Calculated properties

MACE-MPA-0 (machine-learned potential) predicts that YLuGe2O7 [C2] has a unit cell volume (22 atoms) of 309.4 Å³. PBE predicts that NdAuAl4Ge2 [R-3m] has a unit cell volume (hexagonal axes, Z = 3) of 500.1 Å³. r²SCAN+rVV10 predicts that NbVO2F6 [Amm2] has a unit cell volume of 247.4 Å³ and a number of formula units Z of 2. r2SCAN predicts that Nb5MoC3B3 [P3m1] has a unit cell volume (Z = 1) of 138.7 Å³. EAM (force field) predicts that MoWNi8 [P2/m] has a volume of the unit cell of 122.9 Å³, a number of formula units Z of 1 and a volume per atom of 12.29 Å³. PET-OMat-S (machine-learned potential) gives CaNi2Si [R-3m] a cell volume V (hexagonal axes) of 203.5 Å³ and a number of formula units Z of 3. HSE06+D3 predicts that InSe [R3m] has a unit cell volume (hexagonal axes, 12 atoms) of 337.3 Å³. mBEEF gives Sc6CoSe2 [P-62m] a unit cell volume of 177.3 Å³ and a number of atoms in the cell of 9. SevenNet-0 (machine-learned potential) predicts that ordered PbHf0.5Ti0.5O3 [P4/mmm] has a volume of the unit cell (10 atoms) of 135.0 Å³. PBEsol predicts that Ca2AgAuPb4 [P-4m2] has a volume of the conventional unit cell of 204.8 Å³, a number of atoms in the cell of 8 and a volume per atom of 25.60 Å³. SevenNet-l3i5+D3(BJ) (machine-learned potential) predicts that LuScO2I2 [P4mm] has a unit cell volume of 128.3 Å³ and a number of formula units Z of 1. rVV10 predicts that HfNbSe2Te2 [P3m1] has a volume of the conventional unit cell of 160.7 Å³, a number of atoms in the cell of 6 and a volume per atom of 26.78 Å³. PBEsol gives cubic perovskite CsCaF3 (remark: doubtful) a cell volume V (5 atoms) of 90.91 Å³. r2SCAN gives Cs2CaMnBr6 [P-3m1] a conventional cell volume of 357.3 Å³ and a number of formula units Z of 1. PET-MAD-S 1.6 (machine-learned potential) gives rhombohedral In2O3 a cell volume V (hexagonal axes, 30 atoms) of 382.0 Å³. SevenNet-0+D3(BJ) (machine-learned potential) predicts that AgGaS2 [R3m] has a conventional cell volume (hexagonal axes, 12 atoms) of 224.9 Å³. r2SCAN gives A15 Ta3Sn a cell volume V of 148.3 Å³, a number of formula units Z of 2 and a volume per atom of 18.54 Å³. r²SCAN+D3(BJ) predicts that TaSe2 [R-3m] has a unit cell volume (hexagonal axes) of 201.5 Å³ and a number of atoms in the cell of 9. r2SCAN predicts that Sr3La2Sb4 [P4_12_12] has a cell volume of 1265 Å³ and a number of formula units Z of 4. LDA predicts that SnAs [P6_3/mmc] has a unit cell volume (Z = 2) of 92.77 Å³. PET-OMat-S (machine-learned potential) predicts that NiAs-type VP [P6_3/mmc] has a volume of the unit cell (4 atoms) of 53.07 Å³. r2SCAN gives PdTaBO6 [P2_1/c] a unit cell volume of 389.5 Å³, a number of atoms in the cell of 36 and a volume per atom of 10.82 Å³. r2SCAN gives ZrPd3 [I4/mmm] a cell volume V (Z = 2) of 129.3 Å³. PBE gives Cd3HgS3Se [P3m1] a conventional cell volume of 218.2 Å³ and a number of atoms in the cell of 8.